DFT (r2SCAN) run on YSc2AuO in P4/mmm finished: ηQ(Y) = 0.00, principal component of the electric field gradient at the scandium site = -1.79 ×10²¹ V/m², ηQ(Sc) = 0.62, magnitude of e²qQ/h at the Sc site = 9.50 MHz, highest ν_NQR(Sc) = 1.95 MHz
DFT (r2SCAN) run on PdPt in I41/amd finished: ηQ(Pd) = 0.00
DFT (r2SCAN) run on Cu3CrS4 in P-43m finished: ηQ(S) = 0.00, magnitude of e²qQ/h at the S site = 0.542 MHz, highest ν_NQR(S) = 0.271 MHz
DFT (r2SCAN) run on BaIn2O4 in Fd-3m finished: ηQ(O) = 0.00, magnitude of e²qQ/h at the O site = 4.21 MHz, highest ν_NQR(O) = 1.26 MHz
DFT (r2SCAN) run on RhPt4Cu4 in I4/mmm finished: ηQ(Rh) = 0.00, principal component of the electric field gradient at the copper site = -0.64 ×10²¹ V/m², ηQ(Cu) = 0.69, magnitude of e²qQ/h at the Cu site = 3.40 MHz, highest ν_NQR(Cu) = 1.83 MHz
DFT (r2SCAN) run on GaCr2Se4 in Fd-3m finished: ηQ(Se) = 0.00
r2SCAN+U run on lead manganese tungstate in Fm-3m finished: ηQ(W) = 0.00, principal component of the electric field gradient at the oxygen site = 0.29 ×10²¹ V/m², ηQ(O) = 0.01, magnitude of e²qQ/h at the O site = 0.178 MHz, highest ν_NQR(O) = 0.053 MHz
DFT (r2SCAN) run on Fe5Ni2Ir in I4/mmm finished: ηQ(Ni) = 0.96, magnitude of e²qQ/h at the Ni site = 9.45 MHz, highest ν_NQR(Ni) = 5.41 MHz
DFT (r2SCAN) run on Hf3IrC in Cmcm finished: ηQ(C) = 0.92
r2SCAN+U run on manganochromite (manganese chromite) finished: ηQ(O) = 0.00, magnitude of e²qQ/h at the O site = 0.101 MHz, highest ν_NQR(O) = 0.030 MHz
r2SCAN+rVV10 run on PbMgGeCl6 in P-31c finished: ηQ(Ge) = 0.00, magnitude of e²qQ/h at the Ge site = 3.74 MHz, highest ν_NQR(Ge) = 0.623 MHz, principal component of the electric field gradient at the chlorine site = -8.23 ×10²¹ V/m², ηQ(Cl) = 0.56, magnitude of e²qQ/h at the Cl site = 16.3 MHz